First-principles data

r²SCAN run on SrB2S4 (P2_1/c) finished: phonon free energy F_ph(50 K) = 64 meV per atom, phonon free energy F_ph(100 K) = 62 meV per atom, phonon free energy F_ph(200 K) = 51 meV per atom, phonon free energy F_ph(298 K) = 32 meV per atom, phonon free energy F_ph(600 K) = -62 meV per atom, phonon free energy F_ph(1000 K) = -242 meV per atom
r²SCAN run on cuprite dicopper oxide finished: phonon free energy F_ph(50 K) = 50 meV per atom, phonon free energy F_ph(100 K) = 44 meV per atom, phonon free energy F_ph(200 K) = 24 meV per atom, phonon free energy F_ph(298 K) = -4 meV per atom, phonon free energy F_ph(600 K) = -131 meV per atom, phonon free energy F_ph(1000 K) = -355 meV per atom
r²SCAN run on Pt2Sr (Fd-3m) finished: phonon free energy F_ph(50 K) = 20 meV per atom, phonon free energy F_ph(100 K) = 13 meV per atom, phonon free energy F_ph(200 K) = -13 meV per atom, phonon free energy F_ph(298 K) = -52 meV per atom, phonon free energy F_ph(600 K) = -215 meV per atom, phonon free energy F_ph(1000 K) = -491 meV per atom
r²SCAN run on Zr4O5N2 (I4cm) finished: phonon free energy F_ph(50 K) = 70 meV per atom, phonon free energy F_ph(100 K) = 69 meV per atom, phonon free energy F_ph(200 K) = 62 meV per atom, phonon free energy F_ph(298 K) = 48 meV per atom, phonon free energy F_ph(600 K) = -31 meV per atom, phonon free energy F_ph(1000 K) = -190 meV per atom
r²SCAN run on Ga2Ca3N4 (C2/m) finished: phonon free energy F_ph(50 K) = 60 meV per atom, phonon free energy F_ph(100 K) = 59 meV per atom, phonon free energy F_ph(200 K) = 50 meV per atom, phonon free energy F_ph(298 K) = 33 meV per atom, phonon free energy F_ph(600 K) = -55 meV per atom, phonon free energy F_ph(1000 K) = -229 meV per atom
r²SCAN run on Sc4YLa3O12 (Pm) finished: phonon free energy F_ph(50 K) = 59 meV per atom, phonon free energy F_ph(100 K) = 57 meV per atom, phonon free energy F_ph(200 K) = 48 meV per atom, phonon free energy F_ph(298 K) = 30 meV per atom, phonon free energy F_ph(600 K) = -62 meV per atom, phonon free energy F_ph(1000 K) = -240 meV per atom
r2SCAN+rVV10 run on C6H4KN3O3S (P212121) finished: phonon free energy F_ph(50 K) = 165 meV per atom, phonon free energy F_ph(100 K) = 164 meV per atom, phonon free energy F_ph(200 K) = 156 meV per atom, phonon free energy F_ph(298 K) = 145 meV per atom, phonon free energy F_ph(600 K) = 85 meV per atom, phonon free energy F_ph(1000 K) = -35 meV per atom
r²SCAN run on V2KSbO8 (Pnma) finished: phonon free energy F_ph(50 K) = 72 meV per atom, phonon free energy F_ph(100 K) = 70 meV per atom, phonon free energy F_ph(200 K) = 59 meV per atom, phonon free energy F_ph(298 K) = 41 meV per atom, phonon free energy F_ph(600 K) = -50 meV per atom, phonon free energy F_ph(1000 K) = -224 meV per atom
r2SCAN+rVV10 run on CrCu2Te4 (I-42m) finished: phonon free energy F_ph(50 K) = 23 meV per atom, phonon free energy F_ph(100 K) = 16 meV per atom, phonon free energy F_ph(200 K) = -12 meV per atom, phonon free energy F_ph(298 K) = -50 meV per atom, phonon free energy F_ph(600 K) = -213 meV per atom, phonon free energy F_ph(1000 K) = -487 meV per atom
r2SCAN+rVV10 run on FrGeCl3 (R3m) finished: phonon free energy F_ph(50 K) = 19 meV per atom, phonon free energy F_ph(100 K) = 10 meV per atom, phonon free energy F_ph(200 K) = -22 meV per atom, phonon free energy F_ph(298 K) = -65 meV per atom, phonon free energy F_ph(600 K) = -241 meV per atom, phonon free energy F_ph(1000 K) = -535 meV per atom
r²SCAN run on CaTaF7 (calcium heptafluorotantalate) (P2_1/m) finished: phonon free energy F_ph(50 K) = 55 meV per atom, phonon free energy F_ph(100 K) = 53 meV per atom, phonon free energy F_ph(200 K) = 41 meV per atom, phonon free energy F_ph(298 K) = 21 meV per atom, phonon free energy F_ph(600 K) = -79 meV per atom, phonon free energy F_ph(1000 K) = -269 meV per atom
r²SCAN run on Ga4SiO8 (C2/m) finished: phonon free energy F_ph(50 K) = 80 meV per atom, phonon free energy F_ph(100 K) = 79 meV per atom, phonon free energy F_ph(200 K) = 72 meV per atom, phonon free energy F_ph(298 K) = 60 meV per atom, phonon free energy F_ph(600 K) = -13 meV per atom, phonon free energy F_ph(1000 K) = -162 meV per atom
r²SCAN run on sulvanite-type copper niobium sulfide finished: phonon free energy F_ph(50 K) = 39 meV per atom, phonon free energy F_ph(100 K) = 35 meV per atom, phonon free energy F_ph(200 K) = 19 meV per atom, phonon free energy F_ph(298 K) = -8 meV per atom, phonon free energy F_ph(600 K) = -130 meV per atom, phonon free energy F_ph(1000 K) = -352 meV per atom
r²SCAN run on Sn2Ag3Si3P6 (I-43m) finished: phonon free energy F_ph(50 K) = 43 meV per atom, phonon free energy F_ph(100 K) = 40 meV per atom, phonon free energy F_ph(200 K) = 23 meV per atom, phonon free energy F_ph(298 K) = -3 meV per atom, phonon free energy F_ph(600 K) = -122 meV per atom, phonon free energy F_ph(1000 K) = -339 meV per atom
r²SCAN run on AlMnCa2Se5 (Cmc2_1) finished: phonon free energy F_ph(50 K) = 28 meV per atom, phonon free energy F_ph(100 K) = 23 meV per atom, phonon free energy F_ph(200 K) = 2 meV per atom, phonon free energy F_ph(298 K) = -31 meV per atom, phonon free energy F_ph(600 K) = -175 meV per atom, phonon free energy F_ph(1000 K) = -424 meV per atom
r²SCAN run on D019 Co3W finished: phonon free energy F_ph(50 K) = 39 meV per atom, phonon free energy F_ph(100 K) = 37 meV per atom, phonon free energy F_ph(200 K) = 23 meV per atom, phonon free energy F_ph(298 K) = 0.0 meV per atom, phonon free energy F_ph(600 K) = -115 meV per atom, phonon free energy F_ph(1000 K) = -325 meV per atom
r²SCAN run on Rb2YPuO6 (Fm-3m) finished: phonon free energy F_ph(50 K) = 49 meV per atom, phonon free energy F_ph(100 K) = 47 meV per atom, phonon free energy F_ph(200 K) = 33 meV per atom, phonon free energy F_ph(298 K) = 11 meV per atom, phonon free energy F_ph(600 K) = -98 meV per atom, phonon free energy F_ph(1000 K) = -299 meV per atom
r²SCAN run on CaMg2CrN4 (Pmn21) finished: phonon free energy F_ph(50 K) = 77 meV per atom, phonon free energy F_ph(100 K) = 76 meV per atom, phonon free energy F_ph(200 K) = 70 meV per atom, phonon free energy F_ph(298 K) = 57 meV per atom, phonon free energy F_ph(600 K) = -18 meV per atom, phonon free energy F_ph(1000 K) = -171 meV per atom
r2SCAN+U run on Ag2CrF6 (P-1) finished: phonon free energy F_ph(50 K) = 43 meV per atom, phonon free energy F_ph(100 K) = 39 meV per atom, phonon free energy F_ph(200 K) = 21 meV per atom, phonon free energy F_ph(298 K) = -6 meV per atom, phonon free energy F_ph(600 K) = -129 meV per atom, phonon free energy F_ph(1000 K) = -351 meV per atom
r2SCAN+rVV10 run on As2SeS2 (P2_1/c) finished: phonon free energy F_ph(50 K) = 33 meV per atom, phonon free energy F_ph(100 K) = 29 meV per atom, phonon free energy F_ph(200 K) = 8 meV per atom, phonon free energy F_ph(298 K) = -23 meV per atom, phonon free energy F_ph(600 K) = -159 meV per atom, phonon free energy F_ph(1000 K) = -400 meV per atom
r²SCAN run on Ag2P2O7 (C2/c) finished: phonon free energy F_ph(50 K) = 84 meV per atom, phonon free energy F_ph(100 K) = 82 meV per atom, phonon free energy F_ph(200 K) = 71 meV per atom, phonon free energy F_ph(298 K) = 54 meV per atom, phonon free energy F_ph(600 K) = -31 meV per atom, phonon free energy F_ph(1000 K) = -196 meV per atom
r²SCAN run on Mg3(AsO4)2 (magnesium orthoarsenate) (P2_1/c) finished: phonon free energy F_ph(50 K) = 79 meV per atom, phonon free energy F_ph(100 K) = 78 meV per atom, phonon free energy F_ph(200 K) = 70 meV per atom, phonon free energy F_ph(298 K) = 56 meV per atom, phonon free energy F_ph(600 K) = -20 meV per atom, phonon free energy F_ph(1000 K) = -175 meV per atom
r²SCAN run on YGaIrO6 (P-31c) finished: phonon free energy F_ph(50 K) = 68 meV per atom, phonon free energy F_ph(100 K) = 66 meV per atom, phonon free energy F_ph(200 K) = 58 meV per atom, phonon free energy F_ph(298 K) = 42 meV per atom, phonon free energy F_ph(600 K) = -43 meV per atom, phonon free energy F_ph(1000 K) = -210 meV per atom
r²SCAN run on SnP2O7 (stannic pyrophosphate) (P2_1/c) finished: phonon free energy F_ph(50 K) = 97 meV per atom, phonon free energy F_ph(100 K) = 96 meV per atom, phonon free energy F_ph(200 K) = 89 meV per atom, phonon free energy F_ph(298 K) = 76 meV per atom, phonon free energy F_ph(600 K) = 6 meV per atom, phonon free energy F_ph(1000 K) = -138 meV per atom